C15 TaBe$_2$ by r²SCAN-L → volume of the unit cell 275.8 Å³, number of formula units Z 8
Y2Mn7O10 (Pm) by r²SCAN+U → volume of the unit cell (19 atoms) 260.1 Å³, volume per atom 13.69 Å³